PBEsol+DMFT at 600 K, paramagnetic gives SrMnZr2O6 [R3] (double counting: following, bands: pbesol, kelvin: 600) a gap of the paramagnet by DMFT of 4.3 eV, a paramagnet's largest lasting local moment along one axis by DMFT of 4.86 μB and a largest instantaneous local moment along one axis by DMFT of 4.87 μB.
r2SCAN predicts that ordered RuGe0.5Si0.5 [P4/mmm, no. 123] has a permittivity at 633 nm (ε1) of 6.4 and a permittivity at 633 nm (ε2) of 13.
r2SCAN with HSE06 band edges gives a B dopant on a Si site (B_{Si}) in 2H-SiC [P63mc, no. 186] (Δμ at the growth limit of lowest defect ΔH_f) a formation energy with Fermi level at valence band top (charge 0) of 2.73 eV and a formation energy with Fermi level at valence band top (charge -1) of 2.89 eV.
Eliashberg theory (on r2SCAN's linear response, with PBEsol's spin-orbit correction) gives Ba7Au5 [C2/m, no. 12] a Sommerfeld coefficient γ in r2SCAN, with any correction for spin-orbit coupling of 24.18 mJ/(mol K²), a superconducting temperature by anisotropic Eliashberg theory in r2SCAN, with any correction for spin-orbit coupling of 0.0 K, an electron-phonon coupling λ in r2SCAN, with any correction for spin-orbit coupling of 0.38, a superconducting temperature by isotropic Eliashberg theory in r2SCAN, with any correction for spin-orbit coupling of 0.0 K, a product of λ and the phonons' mean square energy of 15.7 meV² and a logarithmic mean energy of the phonons that couple in r2SCAN, with any correction for spin-orbit coupling of 5.1 meV.
In the lab, RuSe2 (Pa-3) shows a = 5.921 Å (pyrite). revPBE+D3 gives RuSe2 [Pa-3] a lattice constant a of 5.909 Å.
r2SCAN predicts that Tb3Cu4Ge4 [Immm, no. 71] has an electrons per atom (filled shells, Tb 5d) of 2.3, a band centre from the Fermi level (filled shells, Tb 5d) of -2.73 eV, an electrons per atom (filled shells, Cu 3d) of 9.7, a band centre from the Fermi level (filled shells, Cu 3d) of -3.27 eV, an electrons per atom (filled shells, Ge 4s) of 1.4 and a band centre from the Fermi level (filled shells, Ge 4s) of -8.94 eV.
r2SCAN gives Ag5Au4Sn [P-1, no. 2] a states at the Fermi level per eV per atom of its element (Ag 4d) of 0.048, a states at the Fermi level per eV per atom of its element (Au 5d) of 0.081, a states at the Fermi level per eV per atom of its element (Sn 5s) of 0.11 and a states at the Fermi level per eV per atom of its element (Sn 5p) of 0.60.
r2SCAN predicts that Y2Hf2Sn2N [I4/mmm, no. 139] (remark: metallic, and in good metals electrons carry most of the heat) has a bulk over shear modulus of 1.97, a longitudinal sound speed of 4.55 km/s, a transverse sound speed of 2.50 km/s, a mean sound speed of 2.79 km/s, a Debye temperature of 296 K and a minimum lattice thermal conductivity of 0.68 W/(m K).
r2SCAN gives LiFe6Ge4 [R-3m, no. 166] a bulk modulus of 125 GPa.
OFR2 gives L21 Fe2MnAl a volume of 11.0 Å³/atom.
HSE06 gives Sc4AuC2Sb [P-6m2, no. 187] a sizes of the largest moments within atomic spheres (Sc) of 0.12 μB.
r2SCAN+rVV10 predicts that trigonal Ca(OH)2 (0001) on fcc Al (111) (remark: this method missed its lab check) has a static permittivity of the film's bulk crystal along the normal of 4.34 and an electronic permittivity of the film's bulk crystal along the normal of 2.49.